DFT results

Formula, Space group, Functional, Result
Cd3ZnSe4, R3m, HSE06, conventional cell volume (hexagonal axes) 660.0 Å³; number of formula units Z 3
YBiO3, R3c, r²SCAN, unit cell volume (hexagonal axes) 473.0 Å³; number of formula units Z 6
MgPd3Al9, C2/m, r²SCAN, volume of the unit cell 417.6 Å³; number of atoms in the cell 26; volume per atom 16.06 Å³
MgZn3S4, R3m, vdW-DF3-opt2, "conventional cell volume (hexagonal axes, 24 atoms) 487.1 Å³"
potassium tricyanomethide, P-1, PET-MAD-S 1.6 (machine-learned potential), cell volume V 289.0 Å³; number of formula units Z 2; volume per atom 18.06 Å³
AsSb₂Sr₅, Pnma, r2SCAN+rVV10, volume of the conventional unit cell (32 atoms) 1109 Å³; volume per atom 34.67 Å³
Ag₈BeCa₃O₄₈V₁₆, P1, r2SCANh, unit cell volume 1068 Å³; number of atoms in the cell 76
MgN₁₄Si₁₀, P2₁/m, r²SCAN, cell volume V 554.5 Å³; number of atoms in the cell 50